Computed values

[DFT (r2SCAN)] monoclinic CeDy2TmN4 (space group P2/m): Ce site moment excluding the 4f moments of Dy and Tm = 0.42 Bohr magnetons